Simulation summary

Formula  Space group  System  Functional  Remark  Result
YAsO$_{3}$  R3m  -  DFT (r2SCAN)  -  lattice constant a 6.092 Å; lattice constant c 8.113 Å; density 4.047 g/cm³; mean distance to the nearest neighbour 1.875 Å
Ti$_{3}$Sn  Pm$\bar{3}$m  -0.5% uniaxial strain along [111]  DFT (PBEsol)  -  lowest optical phonon at the zone centre (negative if imaginary) 164.8 cm⁻¹
Cs3RbTh2Te6  C2/m  -  r2SCAN+rVV10  -  energy above hull 16 meV/atom; cohesive energy 4.02 eV/atom; density 5.36 g/cm³; formation energy with spin-orbit coupling -1.445 eV/atom
BaN$_{2}$F  Pmmn  -  DFT (r2SCAN)  -  reflectance (450 nm) 4 %; reflectance (550 nm) 2 %; reflectance (633 nm) 1 %; reflectance (650 nm) 1 %
ScCoCuGa  F-43m  -  DFT (r2SCAN)  -  interband ε2 (3 eV) 12; interband ε2 (5 eV) 13
BaSiN$_{2}$  Cmce  at 300 K  DFT (r2SCAN)  -  median speed (heat carriers along the best direction) 2.5 km/s; median lifetime (heat carriers along the best direction) 8.8 ps
NaLiNb$_{2}$Se$_{4}$  P$\bar{3}$m1  at 300 K  DFT (r2SCAN)  -  median free path (heat carriers) 25 nm; median speed (heat carriers) 2.4 km/s; median lifetime (heat carriers) 12 ps
juangodoyite Na$_{2}$Cu(CO$_{3}$)$_{2}$  -  (001) surface plane, terminated by NaO over CO  DFT (r2SCAN)  -  moment within spheres of topmost atoms (Cu) 0.62 μB
sodium silicide (NaSi)  C2/c  -  DFT (r2SCAN)  -  nearest neighbours (Si–Si) 2.38 Å; nearest neighbours (Na–Si) 2.86 Å
MgCoPd$_{6}$  P4/mmm  -  DFT (r2SCAN)  metallic, and in good metals electrons carry most of the heat  bulk over shear modulus 3.39; longitudinal sound speed 4.60 km/s; transverse sound speed 2.12 km/s; mean sound speed 2.39 km/s; Debye temperature 290 K; minimum lattice thermal conductivity 0.82 W/(m K)
C$_{6}$H$_{3}$KN$_{2}$O$_{4}$  Cc  -  r2SCAN+rVV10  -  elastic constant (C11) 51.9 GPa; elastic constant (C12) 13.2 GPa; elastic constant (C13) 63.3 GPa; elastic constant (C22) 56.5 GPa; elastic constant (C23) 18.1 GPa; elastic constant (C33) 84.0 GPa
Fe$_{4}$CoAl$_{5}$  P4/mmm  -  DFT (r2SCAN)  -  nearest neighbours (Co–Al) 2.44 Å; nearest neighbours (Fe–Al) 2.56 Å
CdC$_{10}$N$_{2}$H$_{8}$I$_{2}$  Cmmm  (010) surface plane, terminated by H$_{2}$I over 2 H, from the bulk band edges  hybrid DFT (HSE06)  -  surface electron affinity 3.19 eV
IrH7F12  C2/m  -  r2SCAN+rVV10  -  sizes of spin moments (with spin-orbit coupling, Ir) 0.80 μB
Y$_{2}$Ru$_{5}$InB$_{2}$  P4/mbm  99Ru Mössbauer spectroscopy  DFT (r2SCAN)  -  mean isomer shift against Ru metal -0.31 mm/s
Nb$_{3}$Ni$_{3}$C  Fd$\bar{3}$m  -  DFT (r2SCAN)  -  states at the Fermi level 0.90 per eV per atom
Cs$_{3}$NpBr$_{6}$  P2$_{1}$/c  -  r2SCAN+U  -  net magnetic moment 0.40 μB per atom
Sc2Se3  Pnma  +3% biaxial strain in the (001) plane  SevenNet-0 (machine-learned potential)  -  volume 21.9 Å³ per atom
Mg$_{12}$In$_{6}$Al  R$\bar{3}$  -  DFT (r2SCAN)  -  mean Bader charge (Mg) 1.28 e; mean Bader charge (In) -2.32 e; mean Bader charge (Al) -1.43 e
Y$_{3}$Ag$_{3}$ZrTe$_{8}$  R$\bar{3}$m  -  r2SCAN+rVV10  -  mean electron effective mass 0.65 electron masses
Pd$_{4}$Cu$_{2}$Al  P1  -  DFT (r2SCAN)  -  formation energy -0.37 eV per atom
cubic SrSe (100)/rhombohedral Ca$_{2}$PI (0001) interface, fit 2  -  -  r2SCAN+rVV10 with HSE06 band edges  -  valence offset (film less substrate) 0.701 eV; conduction offset (film less substrate) 1.32 eV
potassium calcium bromide (KCaBr$_{3}$)  R$\bar{3}$  (0001) surface plane, 14.3 Å film  DFT (PBEsol)  -  surface energy 0.11 J/m²
Zr$_{3}$Ni$_{2}$Zn$_{3}$  P$\bar{6}$2m  -  DFT (r2SCAN)  -  volume 16.7 Å³ per atom
NaCu2SnF8  Cmmm  -  r2SCAN+U  -  spin polarisation of current -100 %
Rb$_{3}$Mg$_{2}$CdF$_{9}$  P$\bar{3}$m1  -  hybrid DFT (HSE06)  -  calculated band gap 7.69 eV
amorphous 68.1Ta$_{2}$O$_{5}$-23GeO$_{2}$-8.8Bi$_{2}$O$_{3}$ (mol%)  -  -  DFT (r2SCAN)  a learned potential made the glass  static dielectric constant 16.153
Cu$_{3}$AlS$_{4}$  I$\bar{4}$2m  +2.25% uniaxial strain along [001]  DFT (r2SCAN)  -  mean transverse strain -0.930 %
Ti$_{5}$Sn$_{3}$As  P6$_{3}$/mcm  -  DFT (r2SCAN)  -  colour CIELAB (L*) 73; colour CIELAB (a*) 1; colour CIELAB (b*) 1; colour CIELAB (C*) 2
CuAlGe$_{2}$S$_{6}$  C2/c  -  hybrid DFT (HSE06)  -  calculated least direct gap 2.43 eV; calculated band gap with spin-orbit coupling 2.43 eV
NbPtSi  Pnma  -  DFT (r2SCAN)  -  absorption of a small sphere in water (400 to 700 nm) 12 μm²/μm³; absorption of a small sphere in water (700 to 1350 nm) 4.2 μm²/μm³
ScTi$_{2}$Mn  Cmcm  -  DFT (r2SCAN)  -  formation energy 0.00 eV per atom